Calculated properties

formula; method; result
ZnxCd1−xSe (x = 0.4375)/HgxCd1−xS (x = 0.5625) heterojunction grown on InP(110); HSE06 + spin-orbit coupling; "barrier height for electrons going from Zn0.4375Cd0.5625Se to Hg0.5625Cd0.4375S -0.769 eV; barrier height for holes going from Zn0.4375Cd0.5625Se to Hg0.5625Cd0.4375S 0.129 eV; computed band gap Eg of Zn0.4375Cd0.5625Se 1.68 eV; computed band gap Eg of Hg0.5625Cd0.4375S 1.04 eV"
AlxGa1−xN (x = 0.125)/GaN heterojunction grown on GaN(0001); HSE06 + spin-orbit coupling; "barrier height for electrons going from Al0.125Ga0.875N to GaN -0.128 eV; computed band gap Eg of Al0.125Ga0.875N 3.466 eV; computed band gap Eg of GaN 3.223 eV"